formula	space group	system	method	remark	result
BaNi2Ge2	C2/m	-	r2SCAN	-	formation enthalpy -0.52 eV atom⁻¹
La2Ge3Si	Fmmm	-	r2SCAN	-	number of 4p electrons per germanium atom in filled states 2.7; centroid of the occupied Ge 4p PDOS (E_F = 0) -3.31 eV; number of 3p electrons per silicon atom in filled states 2.7; centroid of the occupied Si 3p PDOS (E_F = 0) -3.55 eV
KAu(SO₄)₂(110) slab	C2/c, monoclinic	terminated by K over 2 O	r2SCAN	-	direction-averaged surface stress (tensile positive) 0.1 N/m
Cs₂PaUSe₆	Fm3̄m, cubic	-	HSE06	-	calculated band gap 1.03 eV
MoPd₃	Pmmn, orthorhombic	-	r2SCAN	-	wavelength of the dip in reflectivity 700 nm; reflectivity at the dip 63 %
Hf₂TaC₂N(001) slab	P4/nmm, tetragonal	-	r2SCAN	-	work function Φ 2.18 eV
HfS₂(100) slab	P2₁/m, monoclinic	terminated by 2 S over Hf	r2SCAN	-	direction-averaged surface stress (tensile positive) 1.6 N/m
C₂H₄Se₂	Pna2₁, orthorhombic	-	HSE06+D3(BJ)	-	calculated lowest direct band-gap energy E_dir 2.611 eV; hole effective mass (harmonic mean over directions) 2.087 mₑ
ilmenite-type MnGeO₃	R3̄, rhombohedral	at 300 kelvin	r2SCAN+U	-	lattice thermal conductivity along the a axis 12 W/mK; lattice thermal conductivity along the b axis 12 W/mK; phonon thermal conductivity parallel to c 8.1 W/mK
Re₃Pd	P6₃/mmc, hexagonal	-	r2SCAN	-	wavelength of the dip in reflectivity 720 nm; reflectivity at the dip 55 %
InGa₃S₆(311̄) slab	Pc, monoclinic	-	r2SCAN+rVV10	-	surface energy per unit area 0.63 J m⁻²
Pb₄GeSe₃Te₂	R3m, rhombohedral	constrained to the Pb₄SnSe₃Te₂ lattice	HSE06	doubtful: the cells may differ in a second way, such as a distortion that only some of them made, so their differences needn't come from the stated change	calculated lowest direct band-gap energy E_dir 1.055 eV